First-principles data

Compound; Space group; Theory; Result
Al4Ga2SbAs5; #156; GFN1-xTB (tight binding); unit cell volume (12 atoms) 277.3 Å³
Fe2CoPd; I4/mmm; PET-OMat-S (machine-learned potential); unit cell volume (8 atoms) 101.5 Å³
Al3BN4; #44; HSE06; volume of the conventional unit cell (Z = 2) 149.9 Å³
MnS; P63/mmc; MACE-MPA-0 (machine-learned potential); "cell volume V 67.74 Å³; number of formula units Z 2"